Calculated properties

compound & symmetry & method & result \\
\hline
triclinic C$_{16}$H$_{12}$BF$_{4}$FeNO$_{2}$ & P-1, No. 2 & r2SCAN+rVV10 & volume of the unit cell 731.9 Å³; number of atoms in the cell 74 \\
cubic Ti$_{3}$SiC & Pm-3m, No. 221 & LDA & volume of the unit cell (Z = 1) 66.84 Å³ \\
RbAsSe3 & Immm & MS2 & volume of the unit cell 660.3 Å³; number of atoms in the cell 20 \\
hexagonal technetium(VI) oxide (TcO$_{3}$) & P6/mmm, No. 191 & r2SCAN & volume of the unit cell 171.2 Å³; number of atoms in the cell 12 \\
monoclinic In$_{3}$BNP$_{3}$ & Cm, No. 8 & r2SCAN & volume of the unit cell (16 atoms) 312.3 Å³; volume per atom 19.52 Å³ \\
triclinic RuNa$_{4}$O$_{4}$ & P-1, No. 2 & r2SCAN & volume of the unit cell 252.7 Å³; number of atoms in the cell 18; volume per atom 14.04 Å³ \\
tetragonal Sr$_{4}$As$_{2}$O & I4/mmm, No. 139 & PBEsol & volume of the unit cell 376.0 Å³; number of formula units Z 2 \\
cubic HgEr & Pm-3m, No. 221 & r2SCAN & volume of the unit cell 48.78 Å³; number of formula units Z 1 \\
monoclinic MoSc$_{2}$O$_{6}$ & P2$_{1}$/c, No. 14 & r2SCAN & volume of the unit cell (36 atoms) 424.4 Å³ \\
tetragonal Sn$_{2}$Y$_{5}$Te$_{5}$ & I4/mmm, No. 139 & PBEsol & volume of the unit cell 679.2 Å³; number of atoms in the cell 24 \\
hexagonal GaZnTi & P-6m2, No. 187 & HSE06 & volume of the unit cell (Z = 1) 45.55 Å³ \\
orthorhombic InZnSrSi$_{2}$ & Imm2, No. 44 & rSCAN & volume of the unit cell (10 atoms) 215.2 Å³ \\
TaRu2Al2 & I4/mmm & r2SCAN & volume of the unit cell (10 atoms) 144.7 Å³ \\
CsKIn2Pb2 & P4mm & HSE06 & volume of the unit cell 233.7 Å³; number of atoms in the cell 6; volume per atom 38.96 Å³ \\
monoclinic Ga$_{3}$Pd$_{2}$Sr$_{2}$ & C2/m, No. 12 & r2SCAN & volume of the unit cell 309.1 Å³; number of atoms in the cell 14 \\
tetragonal SnSi$_{7}$ & P-4m2, No. 115 & LAK & volume of the unit cell 177.2 Å³; number of formula units Z 1 \\